Computed values

- CuHgLiS₄Si [#82], Ni(Cu): the study of a defect (r2SCAN, along one configuration coordinate) room-temperature spectral width of the acceptor emission 0.28 eV, total Huang-Rhys (HR) factor of the defect centre 7.2